Computed values

- CaMnIrP2 (I-4m2): r2SCAN nearest-neighbour P–P distance 2.36 Å, nearest-neighbour bond length d(Ir–P) 2.38 Å, nearest-neighbour bond length d(Mn–P) 2.38 Å, nearest-neighbour bond length d(Ca–P) 3.08 Å
- La2Pd2In (Cmmm): r2SCAN wavelength of the reflectance dip 440 nm, reflectance at the local minimum of the reflection spectrum 41 %